ScTeCl [Pmmn] by vdW-DF3-opt2 => interlayer slip barrier per unit area 1.10 meV/Å², energy barrier for interlayer sliding at the more resistant gap if two exist 1.10 meV/Å²
monoclinic ILaSn [C2/m] by r2SCAN+rVV10 => interlayer slip barrier per unit area 1.06 meV/Å², energy barrier for interlayer sliding at the more resistant gap if two exist 1.06 meV/Å²